Computed values

DFT (PBE) gives ZnRh2O4 spinel a unit cell volume (Z = 8) of 639.8 Å³.

PET-OMat-S (machine-learned potential) gives RuSn2 [I4/mcm, #140] a unit cell volume of 241.0 Å³, a number of atoms in the cell of 12 and a volume per atom of 20.09 Å³.

r2SCAN+D3(BJ)-ATM gives In2O3 [Fdd2, #43] a volume of the conventional unit cell (Z = 8) of 485.4 Å³.

r2SCAN meta-GGA predicts that YMgSn3 [Pbcm] has a volume of the unit cell of 508.4 Å³ and a number of formula units Z of 4.

SevenNet-l3i5 (machine-learned potential) gives Zn6S5Se [P3m1] a conventional cell volume (Z = 1) of 249.7 Å³.

r2SCAN meta-GGA predicts that TaPt2 [Pnma, #62] has a volume of the unit cell (12 atoms) of 191.2 Å³.

DFT (PBEsol) predicts that BaSnHgO2Cl2 [Cm] (remark: doubtful) has a volume of the unit cell of 312.5 Å³ and a number of atoms in the cell of 14.

DFT (PBEsol) predicts that Ni5Pb [R32, #155] has a unit cell volume (hexagonal axes) of 220.3 Å³ and a number of formula units Z of 3.

PET-OMat-S (machine-learned potential) gives ZnCd3Te2Se2 [Cmm2, #35] a conventional cell volume of 501.0 Å³ and a number of formula units Z of 2.

PET-MAD-S 1.6 (machine-learned potential) gives Lu2AuCu [Pmc21, #26] a unit cell volume (Z = 2) of 167.0 Å³.

r2SCAN meta-GGA predicts that PdAu3 [P63/mmc, #194] has a cell volume V (8 atoms) of 134.8 Å³.

LAK gives half-Heusler MgPtSb a cell volume V of 255.3 Å³ and a number of atoms in the cell of 12.